{"compound": "wurtzite AlAs", "space_group": "P63mc", "system": "temperature: 300, bands: hse06, carriers: holes, doping: 19", "method": "AMSET (r2SCAN's bands fitted to HSE06's, with spin-orbit coupling)", "p-type Seebeck coefficient S (10¹⁹ cm⁻³, 300 K, AMSET) [uV/K]": 261, "(S²σ)_max for hole doping (AMSET, T = 300 K) [μW/(cm K²)]": 19.6, "p-type PF_max (AMSET, best axis, 300 K) [μW/(cm K²)]": 20.1, "best-to-worst-axis S²σ ratio at 300 K from AMSET, at the hole concentration that maximises the best-axis S²σ": 1.1, "dimensionless figure of merit at 300 K, optimized over hole concentration, for an assumed phonon thermal conductivity": 0.34}